Calculated properties

tetragonal sodium lanthanum vanadium oxide NaLaVO4 (I4mm) by PET-OMat-S (machine-learned potential) -> unit cell volume (14 atoms) 183.3 Å³